Calculated properties

MnFeB (space group C2/m, No. 12), (10-2) face / DFT-r2SCAN / surface energy 2.52 J/m2
rhombohedral MoS₂(0001) covered by WB(001) / r²SCAN+rVV10 / shortest distance across 2.49 Å / interface dipole -0.0755 eV
Hf3Se2 (space group I4/mmm), +1% uniaxial strain along [110] / rVV10 (remark: without LO-TO splitting) / highest zone-center phonon 186 cm-1
Li₃CoMnO₆ (space group C2, No. 5) / r²SCAN+U / magnetic moment 0.09 μB/atom
Mg₄ZnO₅ (space group I4/m, No. 87) / DFT-r2SCAN / shear modulus 120 GPa / Young's modulus 293 GPa
La6PdGa2 (space group P-62m) / DFT-r2SCAN / quadrupole coupling size (Ga) 0.456 MHz / highest NQR line (Ga) 0.228 MHz
red lead (space group Pbam, No. 55), iron-for-lead substitution (site 2 of 2), 1 in 12 / DFT (LDA) / net spin moment of the cell 4.011 μB / largest spin moment on one atom 3.626 μB
GeAsSe(001) covered by CaO(100) / r²SCAN+rVV10 / work of separation 0.35 J/m² / shortest distance across 2.99 Å / interface dipole -0.48 eV
beta-rhenium tetrachloride (space group P2/c, No. 13) / r²SCAN+rVV10 / mean on site force constant (Re) 349 N/m / mean on site force constant (Cl) 115 N/m
MnNi₃Rh₄ (space group Pmma, No. 51) / DFT-r2SCAN / states at the Fermi level 1.03 per eV per atom
La₆YMg₂ (space group Fmmm, No. 69) / DFT-r2SCAN / calculated band gap 0.00 eV
Zr₆RuPd (space group I4/mmm, No. 139) / DFT-r2SCAN / states at the Fermi level per eV per atom of its element (Zr 4d) 0.98 / states at the Fermi level per eV per atom of its element (Ru 4d) 0.58 / states at the Fermi level per eV per atom of its element (Pd 4d) 0.38
Hf₅TaC₄ (space group C2/m, No. 12) / DFT-r2SCAN / interband ε2 (0.5 eV) 53 / interband ε2 (0.75 eV) 48 / interband ε2 (1 eV) 31 / interband ε2 (1.25 eV) 22 / interband ε2 (1.5 eV) 19 / interband ε2 (2 eV) 16
beryllium hypophosphite (space group P4₁2₁2, No. 92) / r²SCAN+rVV10 / energy above hull 32 meV/atom / cohesive energy 4.35 eV/atom / density 1.94 g/cm³
SrPd₃Au₂ (space group P6/mmm, No. 191) / mBEEF / density of states within about 0.4 eV of the Fermi level 0.573 states/eV per atom
Ti₂RhPt (space group P4/mmm, No. 123) / DFT-r2SCAN / shear modulus 83.6 GPa / Young's modulus 221 GPa / Poisson ratio 0.32 / density 10.9 g/cm³ / hydrostatic bulk modulus 207 GPa / universal anisotropy index 0.54
La2Ni3MnGe4 (space group P-4m2) / MS-B86bl / density of states within about 0.2 eV of the Fermi level 0.586 states/eV per atom / largest spin moment on one atom 3.656 μB
K₅CoSeO₂ (space group P4/mmm, No. 123), neutral oxygen-site vacancy, 36-atom cell / r²SCAN50 / net spin moment of the cell 8 μB / largest spin moment on one atom 2.425 μB
Li₂TaNbO₆ (space group R3, No. 146), self-trapped hole (STH) / DFT-r2SCAN / trapping energy 0.75 eV / level above valence band 2.12 eV / distortion energy 1.37 eV / hopping barrier 0.23 eV
Mg14HfAl (space group Amm2) / DFT-r2SCAN / plasma frequency 4.07 eV / rms Fermi velocity 5.51 ×10⁵ m/s / resistivity times mean free path 18.0 ×10⁻¹⁶ Ω m² / lowest plasma frequency 3.55 eV / highest plasma frequency 4.33 eV / resistivity times mean free path along best axis 16.4 ×10⁻¹⁶ Ω m²
MgSc₂HfO₆ (space group R3, No. 146) / DFT-r2SCAN / lowest optical phonon at the zone centre (negative if imaginary) 176.0 cm⁻¹ / mean electronic relative permittivity 4.066 / long-wavelength refractive index (mean over directions) 2.016 / birefringence (extraordinary less ordinary index) -0.062
Sb3AsS6 (space group Pmc21) / r²SCAN+rVV10 / distance to the next valence band 0.00 eV
Ba₂Sr₆Ir (space group Fm-3m, No. 225) / DFT-r2SCAN / mean Bader charge (Ba) 0.40 e / mean Bader charge (Sr) 0.39 e / mean Bader charge (Ir) -3.17 e
La₄GaSiN (space group Cmcm, No. 63) / DFT-r2SCAN / nearest neighbours (La–N) 2.47 Å / nearest neighbours (La–Si) 2.99 Å / nearest neighbours (La–Ga) 3.16 Å
NbW₃Mo₄ (space group Pmmm, No. 47) / DFT-r2SCAN / reflectance (450 nm) 57 % / reflectance (550 nm) 54 % / reflectance (633 nm) 58 % / reflectance (650 nm) 59 %
Bi₂STeCl₂ (space group P3m1, No. 156) / r²SCAN+D3(BJ)-ATM (remark: without LO-TO splitting) / highest zone-center phonon 248 cm-1
Mg₃CuSn (space group Pmma, No. 51) / DFT-r2SCAN / colour CIELAB (L*) 91 / colour CIELAB (a*) 0.00 / colour CIELAB (b*) 0.00 / colour CIELAB (C*) 0.00
Ba₂AgAu₃ (space group Fmmm, No. 69) / DFT-r2SCAN / interband ε2 (3 eV) 5.0 / interband ε2 (5 eV) 4.9
calcium metagermanate (space group P-1, No. 2), chlorine-for-oxygen substitution, site 2i at 0.09 0.1 0.1 / r²SCAN with HSE06 band edges / zero phonon line (hole capture at charge -1) 3.14 eV / relaxation energy (hole capture at charge -1) 1.40 eV / mean phonon energy (hole capture at charge -1) 45 meV / lower bound on the Huang Rhys factor (hole capture at charge -1) 31.1 / classical barrier to nonradiative capture (hole capture at charge -1) 0.54 eV / emission peak if radiative (hole capture at charge -1) 1.74 eV
YI₂Cl (space group C2/m, No. 12) / r²SCAN+rVV10 / volume 39.9 Å³/atom
LiZr₂S₃ (space group P6₃22, No. 182), no spin / DFT-r2SCAN / formation energy -1.78 eV/atom
CeCoSi2 (space group Cmcm) / DFT-PBEsol / density of states within about 0.2 eV of the Fermi level 1.304 states/eV per atom / spin polarisation near the Fermi level 13.20 % / largest spin moment on one atom 0.491 μB